Computed values

CaCoAuGe$_2$ in No. 119 by HSE (remark: another spin order may be lower) -> net moment per formula unit 1.99 μB
Ni$_5$B$_4$ in No. 11 by revTPSS -> net moment per formula unit 0.00 μB
BaZrO$_3$ in No. 148 by r²SCAN -> net moment per formula unit 0.00 μB
Ba$_2$FeTaO$_6$ in No. 123 by HSE (remark: not the ground state) -> net moment per formula unit 4.99 μB
MnAu$_4$ in No. 87 by r²SCAN -> net moment per formula unit 4.35 μB
ZnAlSbTe in Pmn21 by r²SCAN -> net moment per formula unit 0.00 μB
Ni$_3$SnO$_5$ in No. 5 by r2SCAN+U+rVV10 -> net moment per formula unit 0.00 μB
Zn$_8$AlSi$_7$Sb$_{16}$ in No. 82 by HSEsol -> net moment per formula unit 0.00 μB